Computed values

Crystal, Space group, Method, Remark, Result
La16MnPd31B32C16, "I-42m, #121", r2SCAN meta-GGA, -, unit cell volume 2580 Å³; number of formula units Z 2; volume per atom 13.44 Å³
Hg2Sb4O5Br4, P21/c, r2SCAN meta-GGA, -, unit cell volume (60 atoms) 1558 Å³; volume per atom 25.97 Å³
SrGeO2, Pmmn, MACE-MPA-0 (machine-learned potential), doubtful: it relaxed to a cell whose proportions differ from the given one's by over 8%, unit cell volume 171.3 Å³; number of atoms in the cell 8
RbLiMgS2, "I-4m2, #119", r2SCAN meta-GGA, -, unit cell volume 232.6 Å³; number of formula units Z 2
K3YAc2O6, "C2/m, #12", r2SCAN meta-GGA, -, unit cell volume (24 atoms) 449.3 Å³; volume per atom 18.72 Å³
B-V2O5, "C2/c, #15", PBE0, -, unit cell volume 286.0 Å³; number of atoms in the cell 28; volume per atom 10.21 Å³
Co4Sb3As9, R3, GGA-PBE, -, "unit cell volume (hexagonal axes, 48 atoms) 917.3 Å³; volume per atom 19.11 Å³"
MgY3N, "Pm-3m, #221", SCAN+rVV10, -, unit cell volume (Z = 1) 114.7 Å³
Li3PO4, I-42m, SevenNet-0 (machine-learned potential), -, unit cell volume 161.0 Å³; number of atoms in the cell 16; volume per atom 10.06 Å³
Mg2IrAg, "P63/mmc, #194", r2SCAN meta-GGA, -, unit cell volume 140.4 Å³; number of formula units Z 2; volume per atom 17.55 Å³
YNi2, "Fd-3m, #227", r2SCAN meta-GGA, -, unit cell volume 361.2 Å³; number of atoms in the cell 24; volume per atom 15.05 Å³
Na2HCl, "R-3m, #166", PBEsol+D3(BJ), -, "unit cell volume (hexagonal axes, Z = 3) 206.8 Å³"
AgAu3Pb, "C2/c, #15", BEEF-vdW, doubtful: it relaxed to a cell whose proportions differ from the given one's by over 8%, unit cell volume (Z = 4) 424.4 Å³
Mg3V2O6, "C2/m, #12", r²SCAN+rVV10, -, unit cell volume (Z = 2) 216.7 Å³
Ba3S2Te, "P-3m1, #164", AM05, -, unit cell volume 212.0 Å³; number of atoms in the cell 6
Ca2CuS3, C2/m, GGA-PBEsol, -, unit cell volume (12 atoms) 243.6 Å³; volume per atom 20.30 Å³
Tl3V2Br9, "P63/mmc, #194", r²SCAN+U+rVV10, -, unit cell volume 826.6 Å³; number of atoms in the cell 28
Mg3NF3, "Pm-3m, #221", r2SCAN meta-GGA, -, unit cell volume 73.85 Å³; number of formula units Z 1
Sc2RuIr, "P4/mmm, #123", r2SCAN meta-GGA, -, unit cell volume 65.52 Å³; number of atoms in the cell 4
TiMo, "Cmmm, #65", GGA-PBEsol, -, unit cell volume (Z = 2) 61.52 Å³
BiTeF, "P63mc, #186", r2SCAN meta-GGA, -, unit cell volume (6 atoms) 167.5 Å³
TiO2, "P63/mmc, #194", MACE-MPA-0 (machine-learned potential), -, unit cell volume (12 atoms) 298.7 Å³
Mg4Cd3O7, "I4/mmm, #139", GGA-PBEsol, -, unit cell volume 313.4 Å³; number of atoms in the cell 28
CrSe2, "Pa-3, #205", SevenNet-0 (machine-learned potential), -, unit cell volume (Z = 4) 234.4 Å³